Calculated properties

crystal; space group; functional; result
Ni2GeSi; P21/m; r2SCAN; "germanium electric field gradient (Vzz) 6.13 ×10²¹ V/m²; EFG asymmetry (Ge) 0.94; Ge quadrupolar coupling constant CQ (absolute value) 29.1 MHz; highest Ge NQR frequency 4.48 MHz; silicon electric field gradient (Vzz) -2.12 ×10²¹ V/m²; EFG asymmetry (Si) 0.82"
hexagonal AlPtTi; P-62m, no. 189; r2SCAN; "titanium electric field gradient (Vzz) 1.41 ×10²¹ V/m²; EFG asymmetry (Ti) 0.47; Ti quadrupolar coupling constant CQ (absolute value) 8.43 MHz; highest Ti NQR frequency 1.77 MHz; aluminum electric field gradient (Vzz) 1.38 ×10²¹ V/m²; EFG asymmetry (Al) 0.03"
Gd2O3; R-3c; r2SCAN; "gadolinium electric field gradient (Vzz) 11.7 ×10²¹ V/m²; EFG asymmetry (Gd) 0.00; Gd quadrupolar coupling constant CQ (absolute value) 359 MHz; highest Gd NQR frequency 180 MHz; oxygen electric field gradient (Vzz) -0.84 ×10²¹ V/m²; EFG asymmetry (O) 0.39"
tetragonal Tl2Na; I4/mmm, no. 139; r2SCAN; "sodium electric field gradient (Vzz) -0.06 ×10²¹ V/m²; EFG asymmetry (Na) 0.00; Na quadrupolar coupling constant CQ (absolute value) 0.153 MHz; highest Na NQR frequency 0.076 MHz; thallium electric field gradient (Vzz) -3.95 ×10²¹ V/m²; EFG asymmetry (Tl) 0.00"
monoclinic In3Cu2Sr2; C2/m, no. 12; r2SCAN; "strontium electric field gradient (Vzz) -4.70 ×10²¹ V/m²; EFG asymmetry (Sr) 0.90; Sr quadrupolar coupling constant CQ (absolute value) 34.7 MHz; highest Sr NQR frequency 5.38 MHz; copper electric field gradient (Vzz) 2.20 ×10²¹ V/m²; EFG asymmetry (Cu) 0.39"
monoclinic borane trimethylamine complex; P21/c, no. 14; r2SCAN+rVV10; "boron electric field gradient (Vzz) 1.52 ×10²¹ V/m²; EFG asymmetry (B) 0.22; B quadrupolar coupling constant CQ (absolute value) 1.49 MHz; highest B NQR frequency 0.751 MHz; nitrogen electric field gradient (Vzz) -3.54 ×10²¹ V/m²; EFG asymmetry (N) 0.59"
TiAl5; Cmmm; r2SCAN; "titanium electric field gradient (Vzz) -1.31 ×10²¹ V/m²; EFG asymmetry (Ti) 0.08; Ti quadrupolar coupling constant CQ (absolute value) 7.81 MHz; highest Ti NQR frequency 1.67 MHz"
tetragonal AuCoNb2; P4/mmm, no. 123; r2SCAN; "niobium electric field gradient (Vzz) -2.27 ×10²¹ V/m²; EFG asymmetry (Nb) 0.00; Nb quadrupolar coupling constant CQ (absolute value) 17.6 MHz; highest Nb NQR frequency 2.93 MHz; cobalt electric field gradient (Vzz) -2.25 ×10²¹ V/m²; EFG asymmetry (Co) 0.00"
monoclinic Mg4GeSe6; Cc, no. 9; r2SCAN+rVV10; "germanium electric field gradient (Vzz) -2.09 ×10²¹ V/m²; EFG asymmetry (Ge) 0.90; Ge quadrupolar coupling constant CQ (absolute value) 9.92 MHz; highest Ge NQR frequency 1.54 MHz"
monoclinic Au4PtMg; C2/c, no. 15; r2SCAN; "magnesium electric field gradient (Vzz) -0.67 ×10²¹ V/m²; EFG asymmetry (Mg) 0.03; Mg quadrupolar coupling constant CQ (absolute value) 3.23 MHz; highest Mg NQR frequency 0.968 MHz"
rhombohedral Cd4NaAs3; R-3m, no. 166; r2SCAN; sodium electric field gradient (Vzz) 0.01 ×10²¹ V/m²
monoclinic Sn2OF2; C2/m, no. 12; r2SCAN+rVV10; "oxygen electric field gradient (Vzz) -7.50 ×10²¹ V/m²; EFG asymmetry (O) 0.14; O quadrupolar coupling constant CQ (absolute value) 4.65 MHz; highest O NQR frequency 1.39 MHz"
orthorhombic hafnium(IV) oxide; Pbca, no. 61; r2SCAN; "hafnium electric field gradient (Vzz) 11.5 ×10²¹ V/m²; EFG asymmetry (Hf) 0.14; Hf quadrupolar coupling constant CQ (absolute value) 939 MHz; highest Hf NQR frequency 201 MHz"
monoclinic Pb2Rb2Se2S; C2/m, no. 12; r2SCAN+rVV10; "selenium electric field gradient (Vzz) 8.94 ×10²¹ V/m²; EFG asymmetry (Se) 0.03; sulfur electric field gradient (Vzz) 8.50 ×10²¹ V/m²; EFG asymmetry (S) 0.48; S quadrupolar coupling constant CQ (absolute value) 14.3 MHz; highest S NQR frequency 7.40 MHz"
monoclinic N2H8MnSO4F3; P21/c, no. 14; r2SCAN+U+rVV10; "sulfur electric field gradient (Vzz) 2.52 ×10²¹ V/m²; EFG asymmetry (S) 0.72; S quadrupolar coupling constant CQ (absolute value) 4.24 MHz; highest S NQR frequency 2.29 MHz"
orthorhombic LaSr2F8; Immm, no. 71; r2SCAN; "strontium electric field gradient (Vzz) -0.36 ×10²¹ V/m²; EFG asymmetry (Sr) 0.59; Sr quadrupolar coupling constant CQ (absolute value) 2.66 MHz; highest Sr NQR frequency 0.431 MHz; lanthanum electric field gradient (Vzz) 17.0 ×10²¹ V/m²; EFG asymmetry (La) 0.29"
orthorhombic Ga3Ni2Ca3; Cmcm, no. 63; r2SCAN; "nickel electric field gradient (Vzz) -0.64 ×10²¹ V/m²; EFG asymmetry (Ni) 0.43; Ni quadrupolar coupling constant CQ (absolute value) 2.51 MHz; highest Ni NQR frequency 1.30 MHz"
orthorhombic SnGa2LiBr5; Cmc21, no. 36; r2SCAN+rVV10; "lithium electric field gradient (Vzz) 0.034 ×10²¹ V/m²; EFG asymmetry (Li) 0.75; Li quadrupolar coupling constant CQ (absolute value) 0.033 MHz; highest Li NQR frequency 0.018 MHz; tin electric field gradient (Vzz) -4.95 ×10²¹ V/m²; EFG asymmetry (Sn) 0.39"
K2Cu2ThSe4; C2/m; r2SCAN+rVV10; "potassium electric field gradient (Vzz) -0.66 ×10²¹ V/m²; EFG asymmetry (K) 0.31; K quadrupolar coupling constant CQ (absolute value) 0.962 MHz; highest K NQR frequency 0.488 MHz; copper electric field gradient (Vzz) 1.49 ×10²¹ V/m²; EFG asymmetry (Cu) 0.45"
tetragonal AgRuTi4; P4/mmm, no. 123; r2SCAN; "ruthenium electric field gradient (Vzz) 2.19 ×10²¹ V/m²; EFG asymmetry (Ru) 0.00; Ru quadrupolar coupling constant CQ (absolute value) 24.4 MHz; highest Ru NQR frequency 7.32 MHz; silver electric field gradient (Vzz) -5.94 ×10²¹ V/m²; EFG asymmetry (Ag) 0.00"
TiMnIrGa; I-4m2; r2SCAN; "gallium electric field gradient (Vzz) -1.58 ×10²¹ V/m²; EFG asymmetry (Ga) 0.13; Ga quadrupolar coupling constant CQ (absolute value) 6.54 MHz; highest Ga NQR frequency 3.28 MHz"
La2CoCuGe4; Amm2; r2SCAN; "cobalt electric field gradient (Vzz) -1.00 ×10²¹ V/m²; EFG asymmetry (Co) 0.40; Co quadrupolar coupling constant CQ (absolute value) 10.1 MHz; highest Co NQR frequency 2.14 MHz; copper electric field gradient (Vzz) -0.50 ×10²¹ V/m²; EFG asymmetry (Cu) 0.47"
trigonal SnHoCsCl6; P312, no. 149; r2SCAN+rVV10; "cesium electric field gradient (Vzz) -1.53 ×10²¹ V/m²; EFG asymmetry (Cs) 0.00; Cs quadrupolar coupling constant CQ (absolute value) 0.127 MHz; highest Cs NQR frequency 0.027 MHz; tin electric field gradient (Vzz) 1.18 ×10²¹ V/m²; EFG asymmetry (Sn) 0.00"
trigonal RuBiSbO6; P-31c, no. 163; r2SCAN; "oxygen electric field gradient (Vzz) -8.92 ×10²¹ V/m²; EFG asymmetry (O) 0.26; O quadrupolar coupling constant CQ (absolute value) 5.52 MHz; highest O NQR frequency 1.63 MHz"